r2SCAN meta-GGA predicts that tetragonal RhRuHfGe (space group I-4m2, no. 119) has an occupation n_4s per Ge atom of 1.3, a barycentre of the filled part of the Ge 4s band referenced to the Fermi energy of -9.94 eV, an occupation n_4p per Ge atom of 2.8 and a barycentre of the filled part of the Ge 4p band referenced to the Fermi energy of -4.52 eV.

r2SCAN meta-GGA predicts that rhombohedral CmZn3As3 (space group R-3, no. 148) has a Cm 6d orbital occupancy per atom of 2.1, a Cm 5f orbital occupancy per atom of 7.2, a center of gravity of occupied Cm 5f states relative to the valence band edge E_v of -3.61 eV, an occupation n_3d per Zn atom of 10, a mean energy of the filled zinc 3d states measured from the valence band edge of -7.46 eV and an occupation n_4s per As atom of 1.7.

r2SCAN+rVV10 gives monoclinic Y4CO (space group P2/m, no. 10) an occupation n_4d per Y atom of 1.9, a barycentre of the filled part of the Y 4d band referenced to the Fermi energy of -1.84 eV, an occupation n_2p per C atom of 3.3, a barycentre of the filled part of the C 2p band referenced to the Fermi energy of -2.26 eV, an occupation n_2p per O atom of 4.9 and a barycentre of the filled part of the O 2p band referenced to the Fermi energy of -5.79 eV.

r2SCAN meta-GGA gives CaYPd5Ge2 (space group P4/mmm) an occupation n_4p per Ge atom of 3.0 and a barycentre of the filled part of the Ge 4p band referenced to the Fermi energy of -3.63 eV.

r2SCAN meta-GGA gives triclinic VNa2OF5 (space group P1, no. 1) an occupation n_3d per V atom of 2.7, a mean energy of the filled vanadium 3d states measured from the valence band edge of -3.16 eV, an occupation n_2p per O atom of 4.6, a mean energy of the filled oxygen 2p states measured from the valence band edge of -1.23 eV, an occupation n_2p per F atom of 5.6 and a mean energy of the filled fluorine 2p states measured from the valence band edge of -1.82 eV.

r2SCAN meta-GGA gives cubic polonium dioxide (space group Fm-3m, no. 225) an occupation n_6p per Po atom of 1.6, a mean energy of the filled polonium 6p states measured from the valence band edge of -4.90 eV, an occupation n_2p per O atom of 4.9 and a mean energy of the filled oxygen 2p states measured from the valence band edge of -2.79 eV.

r2SCAN meta-GGA predicts that ScCr2GeS6 (space group R3) has an occupation n_3p per S atom of 4.7 and a barycentre of the filled part of the S 3p band referenced to the Fermi energy of -3.78 eV.

r2SCAN meta-GGA gives BaPd2Al (space group R-3m) an occupation n_5p per Ba atom of 6.0, a barycentre of the filled part of the Ba 5p band referenced to the Fermi energy of -13.80 eV, an occupation n_4d per Pd atom of 9.5, a barycentre of the filled part of the Pd 4d band referenced to the Fermi energy of -3.13 eV, an occupation n_3p per Al atom of 2.2 and a barycentre of the filled part of the Al 3p band referenced to the Fermi energy of -2.75 eV.

r2SCAN meta-GGA gives orthorhombic InCa4Ge3 (space group Pmm2, no. 25) an occupation n_4p per Ge atom of 3.6 and a barycentre of the filled part of the Ge 4p band referenced to the Fermi energy of -2.30 eV.

r2SCAN meta-GGA predicts that monoclinic Mo2SbS2 (space group P21/m, no. 11) has an occupation n_3p per S atom of 4.3 and a barycentre of the filled part of the S 3p band referenced to the Fermi energy of -4.62 eV.

r2SCAN meta-GGA gives tetragonal CuCaN (space group P42/mmc, no. 131) an occupation n_3d per Cu atom of 9.5, a mean energy of the filled copper 3d states measured from the valence band edge of -2.99 eV, an occupation n_2p per N atom of 4.8 and a mean energy of the filled nitrogen 2p states measured from the valence band edge of -3.01 eV.

r2SCAN meta-GGA gives orthorhombic InPt2Ba5 (space group Immm, no. 71) an occupation n_5p per Ba atom of 6.0, a barycentre of the filled part of the Ba 5p band referenced to the Fermi energy of -14.29 eV, an occupation n_5d per Pt atom of 9.5, a barycentre of the filled part of the Pt 5d band referenced to the Fermi energy of -3.01 eV, an occupation n_5s per In atom of 1.8 and a barycentre of the filled part of the In 5s band referenced to the Fermi energy of -4.88 eV.